First-principles data

hexagonal Ba$_4$Ta$_2$O$_9$(0001) covered by cubic LaB$_6$(111) was studied in r2SCAN+rVV10 (remark: this method failed a lab check: work of separation), where its W$_{sep}$ equals 0.79 J/m^2.

Fm-3m NaCl(100) on I-42d MgSiAs2(001) was studied in r2SCAN+rVV10, where its W$_{sep}$ equals 0.210 J/m^2, its minimum distance across the interface d$_{min}$ equals 2.42 angstrom and its interface dipole equals -0.753 eV.

Within r2SCAN+rVV10, cubic Cu$_3$NbS$_4$(110) covered by orthorhombic YScO$_3$(100) is found to have a W$_{sep}$ of 0.936 J/m^2, a minimum distance across the interface d$_{min}$ of 1.88 angstrom and an interface dipole of -1.87 eV.

hexagonal Mn$_5$Ge$_3$(0001) covered by hexagonal Co(0001) was studied in r2SCAN+rVV10, where its W$_{sep}$ equals 3.10 J/m^2, its minimum distance across the interface d$_{min}$ equals 2.36 angstrom and its CPD equals 0.745 eV.

cubic Mg$_2$Si(111) covered by rhombohedral GeSb$_2$Te$_4$(0001) was studied in r2SCAN+rVV10, where its W$_{sep}$ equals 0.66 J/m^2 and its minimum distance across the interface d$_{min}$ equals 2.88 angstrom.

a Pd(001) coating on Sc$_2$Si$_2$O$_7$(110) (thortveitite structure) was studied in r2SCAN+rVV10 (remark: this method failed a lab check: a work of adhesion's change between two substrates), where its W$_{sep}$ equals 1.04 J/m^2, its min(W$_{sep}$, 2γ_metal) equals 1.04 J/m^2 and its Young–Dupré contact angle equals 120 degrees.

tetragonal BiOBr(001) covered by tetragonal AlGaAs$_2$(100) [zincblende (110)], lattice match 2 was studied in r2SCAN+rVV10, where its W$_{sep}$ equals 0.231 J/m^2, its minimum distance across the interface d$_{min}$ equals 2.98 angstrom and its interface dipole equals 0.349 eV.

F-43m GaAs(110) on I4/mmm Na2HgO2(110) was studied in r2SCAN+rVV10, where its W$_{sep}$ equals 0.60 J/m^2, its minimum distance across the interface d$_{min}$ equals 1.86 angstrom and its interface dipole equals 2.14 eV.

Fm-3m Ba2MgWO6(110) on Immm CsS(011) was studied in r2SCAN+rVV10, where its W$_{sep}$ equals 0.41 J/m^2, its minimum distance across the interface d$_{min}$ equals 2.73 angstrom and its interface dipole equals 1.39 eV.

Within r2SCAN+rVV10, cubic BaSnO$_3$(110) covered by cubic NiAl(110) (remark: this method failed a lab check: work of separation) is found to have a W$_{sep}$ of 2.00 J/m^2.

Within r2SCAN+rVV10, cubic TlCl(110) covered by hexagonal Ru(10$\bar{1}$1) (remark: this method failed a lab check: work of separation) is found to have a W$_{sep}$ of 1.27 J/m^2.

Within r2SCAN+rVV10, P63/mmc MnBi(10-10) on Fm-3m Au(110) is found to have a W$_{sep}$ of 1.70 J/m^2, a minimum distance across the interface d$_{min}$ of 2.69 angstrom and a CPD of -0.617 eV.

rhombohedral KHoS$_2$(10$\bar{1}$4) covered by orthorhombic ZrO$_2$(110) was studied in r2SCAN+rVV10, where its W$_{sep}$ equals 1.16 J/m^2, its minimum distance across the interface d$_{min}$ equals 2.11 angstrom and its interface dipole equals 0.56 eV.

Within r2SCAN+rVV10, tetragonal CaMoO$_4$(001) covered by cubic RuAl(111) (remark: this method failed a lab check: work of separation) is found to have a W$_{sep}$ of 1.38 J/m^2.

Within r2SCAN+rVV10, tetragonal Sr$_3$Ti$_2$O$_7$(001) covered by rhombohedral YOF(01$\bar{1}$2), lattice match 2 is found to have a W$_{sep}$ of 0.599 J/m^2, a minimum distance across the interface d$_{min}$ of 2.30 angstrom and an interface dipole of 1.30 eV.

Within r2SCAN+rVV10, orthorhombic BaMgF$_4$(010) covered by cubic FeRh(110) (remark: this method failed a lab check: work of separation) is found to have a W$_{sep}$ of 0.833 J/m^2.

P42/mnm MoO2(100) on R-3m KPrTe2(10-14) was studied in r2SCAN+rVV10 (remark: this method failed a lab check: work of separation), where its W$_{sep}$ equals 0.838 J/m^2.

hexagonal ZnO(10$\bar{1}$0) covered by orthorhombic YGe(001) was studied in r2SCAN+rVV10 (remark: this method failed a lab check: work of separation), where its W$_{sep}$ equals 2.32 J/m^2.

Within r2SCAN+rVV10, Fm-3m TiN(100) on Pm-3m CsCl(100), fit 2 (remark: this method failed a lab check: work of separation) is found to have a W$_{sep}$ of 0.390 J/m^2.

Within r2SCAN+rVV10, P63/mmc TaS2(0001) on P4/nbm BaAl2Te4(100) (remark: this method failed a lab check: work of separation) is found to have a W$_{sep}$ of 0.213 J/m^2.

orthorhombic AlGaN$_2$(010) [wurtzite (10-10)] covered by cubic PrMg$_2$(111) was studied in r2SCAN+rVV10 (remark: this method failed a lab check: work of separation), where its W$_{sep}$ equals 2.70 J/m^2.

Within r2SCAN+rVV10, Co(OH)$_2$ (2L) is found to have a work of separation W$_{sep}$ of 0.626 J/m^2, a k$_s$ of 76.7 GPa/nm and an interlayer gap between outermost atomic planes of 0.523 angstrom.

Within r2SCAN+rVV10, cubic ZrO$_2$(111) covered by tetragonal Ti$_2$N(110) (remark: this method failed a lab check: work of separation) is found to have a W$_{sep}$ of 2.35 J/m^2.

Within r2SCAN+rVV10, tetragonal Mo$_5$Si$_3$(101) covered by trigonal Ta$_2$C(01$\bar{1}$1) is found to have a W$_{sep}$ of 4.62 J/m^2, a minimum distance across the interface d$_{min}$ of 2.13 angstrom and a CPD of 0.00 eV.